Computed values

We ran r2SCAN+U on rhodonite (MnSiO3) in P-1 and found that its stiffness coefficient c24 is 1.9 GPa, its stiffness coefficient c25 is -9.6 GPa, its stiffness coefficient c26 is 2.5 GPa, its stiffness coefficient c34 is 15.6 GPa, its stiffness coefficient c35 is 11.6 GPa and its stiffness coefficient c36 is -0.4 GPa. We ran r2SCAN+rVV10 on La₄AsS₃ in I4/mmm and found that its stiffness coefficient c11 is 201 GPa, its stiffness coefficient c12 is 23.8 GPa, its stiffness coefficient c13 is 24.2 GPa, its stiffness coefficient c33 is 203 GPa, its stiffness coefficient c44 is 27.7 GPa and its stiffness coefficient c66 is 27.8 GPa. When KZrSnF₇ in Pmna is calculated with r²SCAN (remark: elastically unstable), the stiffness coefficient c11 is 116 GPa, the stiffness coefficient c12 is 17.5 GPa, the stiffness coefficient c13 is 1.1 GPa, the stiffness coefficient c22 is 69.3 GPa, the stiffness coefficient c23 is 38.1 GPa and the stiffness coefficient c33 is 89.2 GPa. When TbZn12 in I4/mmm is calculated with r²SCAN, the stiffness coefficient c11 is 202 GPa, the stiffness coefficient c12 is 35.2 GPa, the stiffness coefficient c13 is 59.2 GPa, the stiffness coefficient c33 is 151 GPa, the stiffness coefficient c44 is 63.7 GPa and the stiffness coefficient c66 is 51.4 GPa. We ran r2SCAN+rVV10 on Sn3(P2O7)2 in P-1 and found that its stiffness coefficient c45 is 5.8 GPa, its stiffness coefficient c46 is 0.6 GPa and its stiffness coefficient c56 is -1.8 GPa. When WO2F2 in Pmc21 is calculated with r2SCAN+rVV10 (remark: elastically unstable), the stiffness coefficient c44 is 31.6 GPa, the stiffness coefficient c55 is -1.2 GPa and the stiffness coefficient c66 is -1.2 GPa. We ran r²SCAN on Pd₉InGa₂ in P4/mmm and found that its stiffness coefficient c11 is 191 GPa, its stiffness coefficient c12 is 161 GPa, its stiffness coefficient c13 is 160 GPa, its stiffness coefficient c33 is 193 GPa, its stiffness coefficient c44 is 69.9 GPa and its stiffness coefficient c66 is 69.8 GPa. We ran r²SCAN on Ni₂B in C2/m and found that its stiffness coefficient c11 is 333 GPa, its stiffness coefficient c12 is 203 GPa, its stiffness coefficient c13 is 152 GPa, its stiffness coefficient c22 is 320 GPa, its stiffness coefficient c23 is 176 GPa and its stiffness coefficient c33 is 398 GPa. When V4C2P in Cmcm is calculated with r²SCAN, the stiffness coefficient c11 is 408 GPa, the stiffness coefficient c12 is 181 GPa, the stiffness coefficient c13 is 174 GPa, the stiffness coefficient c22 is 353 GPa, the stiffness coefficient c23 is 192 GPa and the stiffness coefficient c33 is 413 GPa. We ran r2SCAN+U on Bi₂MnF₁₂ in P1 and found that its stiffness coefficient c24 is 1.1 GPa, its stiffness coefficient c25 is -2.6 GPa, its stiffness coefficient c26 is -4.2 GPa, its stiffness coefficient c34 is 2.9 GPa, its stiffness coefficient c35 is -9.1 GPa and its stiffness coefficient c36 is 0.6 GPa. When KBaAsO₄ in Pnma is calculated with r²SCAN, the stiffness coefficient c44 is 7.3 GPa, the stiffness coefficient c55 is 30.7 GPa and the stiffness coefficient c66 is 27.4 GPa. When Sc₂CoRu in P4/mmm is calculated with r²SCAN, the stiffness coefficient c11 is 227 GPa, the stiffness coefficient c12 is 62.2 GPa, the stiffness coefficient c13 is 65.6 GPa, the stiffness coefficient c33 is 227 GPa, the stiffness coefficient c44 is 48.7 GPa and the stiffness coefficient c66 is 53.0 GPa. We ran r²SCAN on IrAsS in Pmn2₁ and found that its stiffness coefficient c44 is 126 GPa, its stiffness coefficient c55 is 75.3 GPa and its stiffness coefficient c66 is 132 GPa. When Sc2Zn2Sn in P4/mbm is calculated with r²SCAN, the stiffness coefficient c11 is 160 GPa, the stiffness coefficient c12 is 53.4 GPa, the stiffness coefficient c13 is 50.1 GPa, the stiffness coefficient c33 is 129 GPa, the stiffness coefficient c44 is 65.4 GPa and the stiffness coefficient c66 is 50.6 GPa. When Y2Pd2Cu in Immm is calculated with r²SCAN, the stiffness coefficient c44 is 13.2 GPa, the stiffness coefficient c55 is 15.2 GPa and the stiffness coefficient c66 is 44.9 GPa. When Sr₂LaWO₆ in P1̄ is calculated with r2SCAN+U, the stiffness coefficient c11 is 189 GPa, the stiffness coefficient c12 is 112 GPa, the stiffness coefficient c13 is 87.9 GPa, the stiffness coefficient c22 is 205 GPa, the stiffness coefficient c23 is 86.4 GPa and the stiffness coefficient c33 is 200 GPa. When InGa₃N₄ in Cm is calculated with r²SCAN, the stiffness coefficient c46 is -5.2 GPa. When Ti₄AuGeN₂ in P6̄m2 is calculated with r²SCAN, the stiffness coefficient c11 is 285 GPa, the stiffness coefficient c12 is 126 GPa, the stiffness coefficient c13 is 134 GPa, the stiffness coefficient c33 is 329 GPa and the stiffness coefficient c44 is 97.9 GPa. We ran r²SCAN on Y4Ge5Si2 in P2/m and found that its stiffness coefficient c46 is 8.5 GPa. We ran r2SCAN+rVV10 on Ba6P2NF3 in C2/m and found that its stiffness coefficient c44 is 12.4 GPa, its stiffness coefficient c55 is 18.8 GPa, its stiffness coefficient c66 is 17.2 GPa, its stiffness coefficient c15 is -8.2 GPa, its stiffness coefficient c25 is -10.5 GPa and its stiffness coefficient c35 is -13.4 GPa. When RbEu₃F₁₀ in Fm3̄m is calculated with r²SCAN, the stiffness coefficient c11 is 136 GPa, the stiffness coefficient c12 is 62.9 GPa and the stiffness coefficient c44 is 43.2 GPa. We ran r²SCAN on Sr₂ZnAl in Amm2 and found that its stiffness coefficient c11 is 81.3 GPa, its stiffness coefficient c12 is 7.1 GPa, its stiffness coefficient c13 is 11.7 GPa, its stiffness coefficient c22 is 51.1 GPa, its stiffness coefficient c23 is 24.4 GPa and its stiffness coefficient c33 is 43.3 GPa. We ran r²SCAN on Ba₄Sr₄Mg in I4/m and found that its stiffness coefficient c11 is 14.6 GPa, its stiffness coefficient c12 is 8.5 GPa, its stiffness coefficient c13 is 7.8 GPa, its stiffness coefficient c33 is 16.2 GPa, its stiffness coefficient c44 is 6.3 GPa and its stiffness coefficient c66 is 7.8 GPa. When Ni₃IrZn₄ in Pmmm is calculated with r²SCAN, the stiffness coefficient c11 is 221 GPa, the stiffness coefficient c12 is 169 GPa, the stiffness coefficient c13 is 167 GPa, the stiffness coefficient c22 is 307 GPa, the stiffness coefficient c23 is 80.9 GPa and the stiffness coefficient c33 is 298 GPa.